Within HSE06, Na₂Cu₂PH (Pmmn) is found to have a unit cell volume of 237.2 Å³, a number of atoms in the cell of 12 and a volume per atom of 19.77 Å³.
La₃Pt₂AuIn₃ (P6̄2m) was studied in r2SCAN+rVV10, where its unit cell volume equals 216.3 Å³ and its number of formula units Z equals 1.